AgHf4Te8 (F-43m) was studied in r2SCAN+rVV10, where its partial DOS of Ag 4d states at E$_{F}$ per eV and Ag atom equals 0.013, its partial DOS of Hf 5d states at E$_{F}$ per eV and Hf atom equals 0.89, its partial DOS of Te 5s states at E$_{F}$ per eV and Te atom equals 0.005 and its partial DOS of Te 5p states at E$_{F}$ per eV and Te atom equals 0.077.